Computed values

Formula; Symmetry; Theory; Fröhlich coupling constant αh; Electron polaron coupling constant α
YAgTe2; P-421m; r2SCAN meta-GGA; 0.75; 0.73
B2Se6Sr; Cmc21; r2SCAN meta-GGA; 2.8; 1.9